First-principles data

## Fe2PdNi5 (Pbam)
r2SCAN results
remark: another spin order may be lower
magnetic moment: 10.16 μB/formula unit

## CaHgF4 (P4/mmm)
r²SCAN+rVV10 results
magnetic moment: 0.00 μB/formula unit

## Pt3V2S8 (Pbam)
r2SCAN results
magnetic moment: 0.00 μB/formula unit

## Os3Sn7 (Im-3m)
r2SCAN results
magnetic moment: 0.00 μB/formula unit

## ZrZnAl2 (P4/mmm)
r²SCAN+rVV10 results
magnetic moment: 0.00 μB/formula unit

## TaCo2 (Fd-3m)
HSEsol results
magnetic moment: 2.67 μB/formula unit

## VWS2Se2 (P3m1)
r²SCAN+rVV10 results
remark: another spin order may be lower
magnetic moment: 0.95 μB/formula unit

## MoPtS2Te2 (P3m1)
MVS results
remark: another spin order may be lower
magnetic moment: 2.25 μB/formula unit

## YAg2In (Fm-3m)
r2SCAN results
magnetic moment: 0.00 μB/formula unit

## Lu2Mn3NiSn4 (C222)
LDA results
remark: another spin order may be lower
magnetic moment: 6.85 μB/formula unit

## Fe2CuGe (F-43m)
r2SCAN results
magnetic moment: 0.00 μB/formula unit

## CaLaTc4Si4 (P4/mmm)
r2SCAN results
remark: the magnetic order is undecided
magnetic moment: 0.00 μB/formula unit

## ZrPtZn (Cmcm)
r2SCAN results
magnetic moment: 0.00 μB/formula unit

## Cu2NiSiSe4 (Fmm2)
OFR2 results
magnetic moment: 0.00 μB/formula unit

## Y2Co3NiP4 (P-4m2)
r2SCAN results
magnetic moment: 0.00 μB/formula unit

## Ba2Be2ThO6 (C2/m)
r2SCAN results
magnetic moment: 0.00 μB/formula unit

## Li2BeSiO4 (I-4)
r2SCAN results
magnetic moment: 0.00 μB/formula unit

## SrCa3O4 (Pm-3m)
r2SCAN results
magnetic moment: 0.00 μB/formula unit

## BaSiAt (I-4)
r2SCAN results
magnetic moment: 0.00 μB/formula unit

## V2SiO5 (I4_1/amd)
r2SCAN results
magnetic moment: 0.00 μB/formula unit

## Ta6Si5 (Ibam)
r2SCAN results
magnetic moment: 0.00 μB/formula unit

## NaHTeOF6 (P1)
r²SCAN+rVV10 results
magnetic moment: 0.00 μB/formula unit

## Ca4Bi2O9 (P-3c1)
HSE06 results
magnetic moment: 0.00 μB/formula unit

## Hf4FeNiP2 (Pm)
r2SCAN results
magnetic moment: 0.00 μB/formula unit

## MnGaSe2I (P2/m)
LDA (VWN) results
remark: not the ground state
magnetic moment: 4.45 μB/formula unit

## L12 LuPt3 (Pm-3m)
r2SCAN results
magnetic moment: 0.00 μB/formula unit

## Sb4O5Br2 (P2_1/c)
r2SCAN results
magnetic moment: 0.00 μB/formula unit

## InGaAsP (Pmm2)
r2SCAN results
magnetic moment: 0.00 μB/formula unit

## RbSeO2F (P2_1/m)
r²SCAN+rVV10 results
magnetic moment: 0.00 μB/formula unit

## YbCrSb (P4/nmm)
r²SCAN+rVV10 results
magnetic moment: 0.00 μB/formula unit

## TaVIr2Si2 (P-4m2)
r2SCAN results
magnetic moment: 0.00 μB/formula unit

## RuFe2Al3 (P4/mmm)
r2SCAN results
remark: doubtful: it relaxed to a cell whose proportions differ from the given one's by over 8%; other calculations of this phase find no net moment
magnetic moment: 4.02 μB/formula unit